DFT results

- NV⁻ in diamond at (+1.5, −0.5, 0)% strain, 1.45% ¹³C: PBE (216 sites) and PyCCE Fermi contact interaction for carbon-13 at C1 112 MHz, nuclear memories per centre 0.514, inhomogeneous dephasing time T2* 1.08 µs